First-principles data

With HSE06+D3, we obtain for Br4C4S3 (P-1) (at 2 gigapascals) a calculated smallest direct gap of 2.570 eV and a hole mass (harmonic mean over directions) of 2.643 m_e. Calculations on Cs6GaK3Sb4 (P63/mmc) with r²SCAN+rVV10 yield a highest phonon frequency of 201 cm-1, a highest longitudinal phonon frequency at gamma of 201 cm-1, a mean phonon frequency of 76 cm-1, a Debye temperature of the mean phonon frequency of 146 K, a widest phonon gap of 52 cm-1 and a zero point energy of 14.1 meV/atom. Calculations on Rb3HPo (Pm-3m) with r²SCAN+rVV10 yield a formation energy of -0.80 eV/atom. Calculations on Pb2SnCdSe4 (Pm) with HSE06 yield a calculated band gap of 1.51 eV. With r²SCAN+rVV10, we obtain for Cl6CuK2Li (P21/c) an energy above hull of 47 meV/atom, a cohesive energy of 3.12 eV/atom and a density of 2.56 g/cm³. Calculations on AsCo4P3 (Pm) with r2SCAN yield a plasma frequency of 3.64 eV, a rms Fermi velocity of 4.46 ×10⁵ m/s, a resistivity times mean free path of 17.6 ×10⁻¹⁶ Ω m², a lowest plasma frequency of 3.18 eV, a highest plasma frequency of 4.24 eV and a resistivity times mean free path along best axis of 13.3 ×10⁻¹⁶ Ω m². With r²SCAN with HSE06 band edges, we obtain for Al_Zn in Ca5O6Zn (C2/m) (optimal growth conditions for forming the defect) a formation energy with Fermi level at valence band top (charge +1) of -2.13 eV and a formation energy with Fermi level at valence band top (charge -1) of 7.57 eV. With r2SCAN, we obtain for BaCoN3 (Cmcm) a states at the Fermi level of 0.19 per eV per atom.